r²SCAN gives the monoclinic IrYCa2O6(10-1) surface (P2_1/c) (outermost layer O, subsurface O, O and Ca) an electron work function of 4.49 eV.

HSE06 gives triclinic RuP2O7 (P-1) a calculated VBM–CBM gap of 2.28 eV.

r²SCAN+rVV10 gives non-crystalline 64ZrO2–36SiO2 (mol%) (remark: a learned potential made the glass) a ρ of 4.367 g cm⁻³, an elastic modulus of 111.605 GPa, an average coordination number of the cations of 5.510, a bond length averaged over all bonds of 2.002 Å and a ΔEf of -3.380 eV atom⁻¹.

r²SCAN gives orthorhombic In6Cu6Ca (Immm) a Vzz at the Ca nucleus of -0.32 ×10²¹ V/m², a ηQ(Ca) of 0.45, a magnitude of the Ca quadrupole coupling constant of 0.314 MHz and a position of the highest-frequency peak in the calcium NQR spectrum of 0.066 MHz.

HSE06 predicts that monoclinic PtLiRb3O4 (C2/c) has a calculated VBM–CBM gap of 1.53 eV.

r²SCAN+rVV10 predicts that triclinic C18H28N4O2S2Si (P-1) has an energy above the convex hull of 172 meV atom⁻¹, an E_coh of 4.58 eV atom⁻¹ and a mass density of 1.38 g cm⁻³.

r²SCAN+rVV10 and r²SCAN gives trigonal CdHgS2 (P3m1) (remark: signs depend on the cell's orientation) a piezoelectric charge coefficient d15 of -25.7 pC/N, a piezoelectric charge coefficient d22 of 2.4 pC/N, a piezoelectric charge coefficient d31 of -7.1 pC/N and a piezoelectric charge coefficient d33 of 13.6 pC/N.

LDA gives orthorhombic NiCaC2 (Amm2) a min. optical phonon freq. at Γ (imag. as negative) of 220.5 cm-1.

r²SCAN predicts that cubic Cu5La (F-43m) has a second-order elastic constant C11 of 146 GPa, a second-order elastic constant C12 of 86.5 GPa and a second-order elastic constant C44 of 24.0 GPa.

optB88-vdW gives monoclinic V2NaO4 (C2/c) an enthalpy of formation of -2.48 eV atom⁻¹.

r²SCAN+U predicts that FeInIrO6 (P-31c) has a K/μ of 2.30, a longitudinal sound velocity vL of 6.10 km/s, a transverse sound velocity of 3.20 km/s, a mean sound velocity vm of 3.58 km/s, a θ_Debye of 476 K and a theoretical minimum κL of 1.4 W/(m·K).

r²SCAN+rVV10 predicts that a fcc Cu(110)/cubic SrZrO3(110) junction, coincidence cell 2 has a minimum distance across the interface d_min of 1.88 Å and an interfacial dipole energy of 1.24 eV.

r²SCAN+rVV10 predicts that α-Mg2C3 has a mass density of 2.26 g cm⁻³, an E_compound − E_competing phases of 61 meV atom⁻¹ and an E_coh of 5.29 eV atom⁻¹. In experiments on it, the density is 2.204 g/cm³ (X-ray).

r²SCAN+rVV10 shifted to the HSE06 gap predicts that monoclinic SrRbSbS4 (P2_1/m) has a long-wavelength limit of the optical refractive index n∞ of 2.09, a high-frequency dielectric constant ε∞ of 4.35, a refractive index at 589 nm of 2.18, a birefringence in the long-wavelength limit of 0.054, a double refraction for 589 nm light of 0.067 and an Abbe number (νd) of 15.

r²SCAN gives orthorhombic SnZn5Y6 (Immm) an Y 4d partial density of states at the Fermi level per eV per Y atom of 1.30, a Zn 3d partial density of states at the Fermi level per eV per Zn atom of 0.021, a Sn 5s partial density of states at the Fermi level per eV per Sn atom of 0.023 and a Sn 5p partial density of states at the Fermi level per eV per Sn atom of 0.13.

r²SCAN gives 4H-SiC (P63mc) (at 2.5 GPa) a compression modulus of 237 GPa. Experimentally, SiC (4H, P63mc) at ambient pressure has a bulk modulus of 220 GPa (300 K, adiabatic, from measured elastic constants).

r²SCAN+rVV10 gives orthorhombic PuPaNaS4 (Imma) a valence band edge splitting ΔEv between spin channels of 2.39 eV and an opposite-spin CBM relative to the overall CBM of 0.81 eV.

r²SCAN + spin-orbit coupling gives electrons in hexagonal CuCaAs (P6_3/mmc) (remark: The undoped crystal's own electrons and holes change the coefficient by 10 μV/K or more up to 10¹⁹ per cm³ at 300 K, up to 10²⁰ at 600 K and up to 10²⁰ at 900 K, and the second set's often at heavier doping and lower temperature too. Those values, of which some even have their sign reversed, hang on the gap, and on giving electrons and holes the same relaxation time. r2SCAN usually makes a gap too narrow. HSE06 gives these bands a gap of 0.48 eV) a thermopower at 900 K for a doping level of 1e+18 cm⁻³ of 46 uV/K, a thermopower at 900 K for a doping level of 1e+19 cm⁻³ of 35 uV/K, a thermopower at 900 K for a doping level of 1e+20 cm⁻³ of -90 uV/K and a thermopower at 900 K for a doping level of 1e+21 cm⁻³ of -197 uV/K.

HISS predicts that tetragonal Al3Co4Nb (P4/mmm) has a N(E) within ~0.2 eV of EF of 0.225 states/eV per atom.

r²SCAN with HSE06 band edges gives Ti3SiC2 on AlAs(001) (remark: this method failed a lab check: a barrier's change between two contacts on one III–V crystal; this method failed a lab check: a barrier's change between two nitrides or other such compounds on Si or Ge) a Schottky barrier to the conduction band of 0.687 eV and a Schottky barrier to the valence band of 1.31 eV.

r²SCAN gives a neutral oxygen vacancy (V_O) (site 3 of 8) in monoclinic TiHfSi2O8 (Cm) (36-atom supercell) (remark: doubtful: the result may have an error that comes from the set-up or the analysis) an average displacement of first-nearest-neighbor atoms away from the defect site of 0.191 Å.

Boltzmann equation in r²SCAN+rVV10 predicts that monoclinic CdSiO3 (temperature: 300) has a lowest directional κL at 300 K (r2SCAN, phonon BTE) of 1.59 W/(m·K), a ratio of maximum to minimum directional lattice thermal conductivity at 300 K from the Boltzmann transport equation with the r2SCAN functional of 1.52, a r2SCAN+vdW average phonon linewidth-to-frequency ratio at 300 K of 3.6 % and a wave-like tunneling fraction of the lattice thermal conductivity at 300 K from r2SCAN with van der Waals corrections of 32 %.

r²SCAN+U predicts that rhombohedral MnCa4F10 (R-3m) has a shear elastic modulus of 41.6 GPa, a Young's modulus E of 109 GPa, a Poisson's ratio ν of 0.31, a mass density of 3.44 g cm⁻³, a bulk modulus of 93.5 GPa and an AU of 0.66.

r²SCAN+rVV10 with HSE06 band edges predicts that Fd-3m LaRh2(110) on F-43m InAs(110) (remark: this method failed a lab check: a barrier's change between two metals on one substrate) has a Schottky barrier to the conduction band of -0.29 eV and a Schottky barrier to the valence band of 0.58 eV.

BEEF-vdW predicts that orthorhombic PtNiRuTa (Pmmm) (remark: without LO-TO splitting) has a highest-frequency Γ mode without LO–TO splitting of 218 cm-1.

r²SCAN+U shifted to the HSE06 gap gives trigonal ULiRbBr6 (P-31c) a direct optical absorption onset E_onset at 1 μm⁻¹ of 3.15 eV, a calculated optical absorption onset relative to Eg of 0.01 eV, a direct optical absorption onset E_onset at 10 μm⁻¹ of 4.05 eV, a direct absorption coefficient at 589 nm of 0.00 per μm and an ideal solar cell efficiency for a 0.5 μm thick absorber with direct absorption only of 0.8 %.

r²SCAN gives rhombohedral Sc2GeSe (R-3m) a F_vib(50 K) of 33 meV atom⁻¹, a F_vib(100 K) of 30 meV atom⁻¹, a F_vib(200 K) of 14 meV atom⁻¹, a F_vib(298 K) of -14 meV atom⁻¹, a F_vib(600 K) of -140 meV atom⁻¹ and a F_vib(1000 K) of -366 meV atom⁻¹.

PBEsol gives platinum substituting for iridium (Pt_Ir) (11-fold site) in rhombohedral In2Ir3Zr2 (R-3m) (with 16.7% platinum) a N(E) within ~0.4 eV of EF of 0.392 states/eV per atom.

r²SCAN gives orthorhombic Mn2TaB4 (Immm) a B rms displacement from equilibrium along a, ⟨u_a²⟩^(1/2), at 298 K of 0.056 Å, a √⟨u_b²⟩ of B at 298 K of 0.062 Å and a B c-axis RMS displacement at 298 K of 0.059 Å.

r²SCAN+rVV10 with HSE06 band edges gives fluorine substituting for oxygen (F_O) in monoclinic C12H6Li2O4 (P2_1/c) (at (0.1, 0.67, 0.57) on a 4e lattice site) (remark: further charges may be stable) a ZPL energy for hole capture by the 0 charge state of 1.80 eV, a reorganization energy for hole capture by the q = 0 defect of 0.40 eV, an average vibrational quantum for hole capture by a center of charge 0 of 135 meV, a lower bound on the HR factor for hole capture at charge 0 of 3.0, a classical barrier for nonradiative hole capture in charge state 0 of 1.22 eV and a free-to-bound emission peak (radiative hole capture, initial q = 0) of 1.40 eV.

r²SCAN predicts that tetragonal V2YLiO6 (P4_2/nmc) (remark: the magnetic order is undecided) has a total magnetic moment per atom of 0.20 μB per atom.

r²SCAN predicts that the chalcopyrite BeSiP2(001) surface (outermost layer half a layer of P, subsurface BeSi, from the bulk band edges) has a surface EA of 4.58 eV.